Calculated properties

orthorhombic PdSr2O3 [Immm] by G0W0@r2SCAN → electrons' onset of fast impact ionisation by G0W0 9.96 eV, computed band gap by G0W0, as the ionisation rates use it 2.17 eV, lifetime of electrons 15 eV above the conduction bottom by G0W0 1.27 fs